DFT results

- HfZr3S8 (Pm): DFT (PBE) unit cell volume 246.8 Å³, number of formula units Z 1, volume per atom 20.57 Å³